Simulation summary

GGA-PBE run on Cd₂STe in #123 finished: unit cell volume = 99.78 Å³, number of formula units Z = 1
GGA-PBEsol run on Y₂ScRh₃Ni₆ in #12 finished: unit cell volume = 335.8 Å³, number of formula units Z = 2, volume per atom = 13.99 Å³
DFT-LDA run on ordered AlAs₀.₅P₀.₅ in #115 finished: unit cell volume (4 atoms) = 84.28 Å³
HSE03 run on stannite CZGeSe in #121 finished: unit cell volume (Z = 2) = 355.0 Å³
HSE06 hybrid DFT run on Cd₂Ge₂AsP₃ in #5 finished: unit cell volume = 370.4 Å³, number of formula units Z = 2, volume per atom = 23.15 Å³
GGA-PBE run on orthorhombic rhodium monogermanide finished: unit cell volume (8 atoms) = 124.3 Å³, volume per atom = 15.54 Å³
r2SCAN meta-GGA run on Al₂(CN₂)₃ in #167 finished: unit cell volume (hexagonal axes) = 700.9 Å³, number of atoms in the cell = 66, volume per atom = 10.62 Å³
r2SCAN meta-GGA run on Ti12Al4C9 in C2/m finished: unit cell volume = 593.0 Å³, number of atoms in the cell = 50
r2SCAN meta-GGA run on LiNb₂O₅ in #9 finished: unit cell volume (32 atoms) = 369.9 Å³
GGA-PBEsol run on Pb3ZrTi2O9 in Pm finished: unit cell volume (15 atoms) = 197.6 Å³, volume per atom = 13.17 Å³
r2SCAN meta-GGA run on La₂PtGa₃ in #69 finished: unit cell volume (48 atoms) = 1127 Å³
PBE+D3(BJ) run on VAsBr in P3m1 finished: unit cell volume = 58.14 Å³, number of atoms in the cell = 3